DFT results

r²SCAN run on Ni3Si (P63/mmc) finished: unit cell volume (Z = 2) = 83.35 Å³, volume per atom = 10.42 Å³
PET-OMat-S (machine-learned potential) run on tetragonal ReMnAl₂Pb₂ (P4̄m2) finished: unit cell volume (6 atoms) = 119.3 Å³, volume per atom = 19.88 Å³
r²SCAN run on monoclinic AcTiO₂N (P2₁) finished: unit cell volume = 258.2 Å³, number of atoms in the cell = 20, volume per atom = 12.91 Å³
r²SCAN run on cubic ZrMnCoIr (F4̄3m) finished: unit cell volume = 245.9 Å³, number of atoms in the cell = 16, volume per atom = 15.37 Å³
GGA-PBEsol run on orthorhombic Sr₂Ga₃Ge (Pmm2) finished: unit cell volume = 147.1 Å³, number of formula units Z = 1
r²SCAN run on Zr6Au2O (I4/mmm) finished: unit cell volume (Z = 2) = 347.6 Å³, volume per atom = 19.31 Å³
r²SCAN run on tetragonal GeSb₂Se₄ (I4̄m2) finished: unit cell volume = 364.9 Å³, number of formula units Z = 2
PET-OMat-S (machine-learned potential) run on orthorhombic Ca₃In₃Sn₂ (Cmcm) finished: unit cell volume = 929.7 Å³, number of formula units Z = 4
r²SCAN run on hexagonal SrZnOS (P6₃mc) finished: unit cell volume (Z = 2) = 153.4 Å³, volume per atom = 19.18 Å³
PET-MAD-S 1.6 (machine-learned potential) run on C15 LaMg2 (Fd-3m) finished: unit cell volume = 671.9 Å³, number of atoms in the cell = 24
HSE run on tetragonal LuAgS₂ (I4₁md) finished: unit cell volume (Z = 4) = 341.4 Å³
r²SCAN run on rhombohedral Y₃GaN₄ (R3̄m) finished: unit cell volume (hexagonal axes, Z = 3) = 319.6 Å³